Computed values

r2SCAN+rVV10 gives amorphous Ge25Sb17Se44Te14 (remark: a learned potential made the glass; this method failed its lab check; its conductivities tend to be low) an AF thermal conductivity at room temperature of 0.152 W/m-K and a thermal diffusivity (300 K) of 0.117 mm²/s.
DFT-r2SCAN gives Ta₂NbMoB₄ in #38 an elastic shear modulus of 218 GPa, an elastic modulus (E) of 526 GPa, a Poisson's ratio of 0.21, a density of 11.2 g cm⁻³, a hydrostatic bulk modulus of 299 GPa and a universal elastic anisotropy index of 0.09.
DFT-r2SCAN gives TiIrZnAl in F-43m a bulk modulus B0 of 185 GPa.
MACE-MPA-0+D3(BJ) (machine-learned potential) predicts that orthorhombic AgCNS ((001) plane strained biaxially by -1%) has an energy relative to the unstrained structure of 0.350 meV atom⁻¹ and a half-trace of the in-plane stress tensor (compression negative) of -0.274 GPa.
DFT-HSE06 predicts that tetragonal aluminum sulfide has an electronic part of the relative permittivity (εel) of 5.44, a refr. index of 2.33, a birefringence of 0.003, a below-gap reflectance of 0.160 and an αel of 13.3 Å³ per formula unit.
r2SCAN with the coupling to phonons gives K₂Na₂Ta₃WO₁₂ in #160 a r2SCAN Sommerfeld coefficient of 9.84 mJ/(mol K²).
r2SCAN+U gives langasite Ba₃Fe₃TaSi₂O₁₄ an electron density-of-states effective mass of 6.2 m_e, a 300 K effective density of conduction-band states NC of 3.9e+20 cm⁻³, a separation between the lowest conduction band and the next one of the same spin of 0.01 eV, a separation between Ec↑ and Ec↓ of 0.10 eV, a hole effective mass mh* of 5.4 m_e and a m*_DOS,h of 2.8 m_e.
r2SCAN+rVV10 predicts that the (001) facet of Pb₃Tb₁₄Se₂₄ in #5 (remark: 4f levels left out) has a surface semilocal EA of 3.42 eV and a depth of the valence band maximum below the vacuum level in semilocal DFT of 5.54 eV.
DFT-r2SCAN gives La₂In₂Sn in #63 a mean La Bader volume of 27.0 Å^3, a mean In Bader volume of 31.0 Å^3 and a mean Sn Bader volume of 38.7 Å^3.
DFT-r2SCAN gives CeTaN₂S in #99 a minimum Ta–N interatomic distance of 2.04 Å, a minimum Ta–S interatomic distance of 2.37 Å and a minimum Ce–N interatomic distance of 2.39 Å.
DFT-r2SCAN predicts that ordered Zr₀.₅Ti₀.₅RhBi in #6 has an avg. Bader charge (Zr) of 1.61 e, an avg. Bader charge (Ti) of 1.43 e, an avg. Bader charge (Rh) of -1.30 e and an avg. Bader charge (Bi) of -0.22 e.
r2SCAN+rVV10 gives Ca₅Al₂Bi₆ in #55 a calculated minimum direct band gap of 0.16 eV and a calculated electronic band gap Eg with SOC included of 0.00 eV.
DFT-r2SCAN gives Cu₂ZrSn₂S₅ in #12 a second-order elastic constant C46 of 12.8 GPa.
DFT-r2SCAN predicts that BaScS₂F in #123 has a frequency of the strongest IR mode of 183 cm-1, an intensity of the strongest IR band of 1417 km/mol, a total IR intensity of 3609 km/mol and a highest polar longitudinal optical phonon frequency of 471 cm-1.
r2SCAN+U gives FeAu₂F₈ in #14 a cell volume per atom of 14 Å^3/atom.
r2SCAN+U predicts that CuNiCoO₄ in #12 has a minimum Cu–O interatomic distance of 1.86 Å, a minimum Co–O interatomic distance of 1.90 Å and a minimum Ni–O interatomic distance of 1.94 Å.
SCAN+rVV10 gives ordered AlSe₀.₅S₀.₅ in #160 (remark: doubtful: it relaxed to a cell whose proportions differ from the given one's by over 8%) a direction-averaged hole mass mh (harmonic mean) of 0.189 m_e.
DFT-r2SCAN gives Ti₂Ru₃As₂ in #160 (remark: signs depend on the cell's orientation) a piezoelectric coefficient d15 of 3.7 pC/N, a piezoelectric coefficient d22 of 2.5 pC/N, a piezoelectric coefficient d31 of -1.0 pC/N and a piezoelectric coefficient d33 of 1.5 pC/N.
r2SCAN+U gives Na₃Ni(AsO₄)(CO₃) in #11 a principal EFG component Vzz at the Ni site of 3.25 ×10²¹ V/m², an EFG asymmetry parameter η at the Ni site of 0.10, an abs(CQ) for Ni of 12.7 MHz, a highest Ni NQR frequency of 6.38 MHz, a principal EFG component Vzz at the C site of 3.02 ×10²¹ V/m² and an EFG asymmetry parameter η at the C site of 0.05.
DFT-r2SCAN gives Np2PuO6 in Immm a cell volume per atom of 13 Å^3/atom.
DFT-r2SCAN predicts that Mg₂Ni₇ in #12 has a density of 6.97 g cm⁻³, a formation energy ΔEcp relative to the most competing phases of 53 meV atom⁻¹, a cohesive energy (E_coh) of 4.06 eV per atom and a total density of states (TDOS) at EF of 0.78 per eV per atom.
DFT-PBEsol predicts that Sc₅InN₆ in #10 has a lowest optical phonon frequency at Γ (imaginary shown as negative) of 125.4 cm-1.
DFT (LDA) gives ordered In₀.₆₂₅Al₀.₃₇₅P₀.₆₂₅As₀.₃₇₅ in #156 (remark: doubtful: it includes the strain energy of another functional's geometry) a ΔHf of -0.3 eV per atom.
r2SCAN + spin-orbit coupling gives Ba₂MnPoO₆ in #225 a magnetic anisotropy energy density of 0.42 MJ/m³ and a MCA energy of 0.38 meV per magnetic atom.
DFT-PBEsol gives the (100) facet of ordered Mg₀.₄Zn₀.₆Te in #119 (8.8 Å slab) a valence band maximum below the vacuum level of 5.4 eV.
DFT-HSE06 predicts that FeNpI₆ in #162 has a calculated Eg of 1.8 eV.
r2SCAN+rVV10 gives Li₂SnBr₄ in #12 a minimum Li–Br interatomic distance of 2.56 Å and a minimum Sn–Br interatomic distance of 2.98 Å.
rev-vdW-DF2 predicts that SiNBr in #14 has a ΔHf of -1.0 eV per atom.
DFT-r2SCAN gives Al₄As₆O₂₁ in #190 a bulk modulus B0 of 45 GPa.
r2SCAN+rVV10 predicts that amorphous Hf₂₉.₃Zr₆.₆Y₂.₇O₃₂.₅N₂₈.₉ (remark: a learned potential made the glass; this method failed its lab check; its conductivities tend to be low) has an AF thermal conductivity at 100 K of 0.411 W/m-K, an AF thermal conductivity at 150 K of 0.558 W/m-K, an AF thermal conductivity at 200 K of 0.671 W/m-K, an AF thermal conductivity at 250 K of 0.755 W/m-K, an AF thermal conductivity at 400 K of 0.891 W/m-K and an AF thermal conductivity at 500 K of 0.933 W/m-K.
r2SCAN+rVV10 shifted to the HSE06 gap predicts that C9H15NO7 in Cc has a refractive index for 589 nm light polarised at an angle of 30° to the a-axis of 1.56, a b-axis refractive index at 589 nm of 1.61 and an index of refraction at 589 nm for light polarized 27° from the c-axis of 1.66.
r2SCAN+rVV10 with HSE06 band edges gives a vacant Sr site (Va_Sr) in SrMg₂As₂ in #164 an ε(-/0) − Ev of 0.05 eV, an Ec − ε(-/0) of 1.90 eV, an ε(2-/-) − Ev of 0.20 eV and an Ec − ε(2-/-) of 1.75 eV.